First-principles data

crystal; symmetry; method; modulus of rigidity (G) [GPa]; elastic modulus [GPa]; Poisson's ratio; density ρ [g/cm^3]; K [GPa]; AU
Ba₂In₂Sn₃; C2/m, monoclinic; DFT-r2SCAN; 19.7; 50.1; 0.27; 6.28; 35.9; 0.62